Computed values

FeNbGe2 [P4/nmm] by r²SCAN → dNN(Fe–Ge) 2.50 Å, shortest Ge–Ge bond length 2.57 Å, dNN(Nb–Ge) 2.71 Å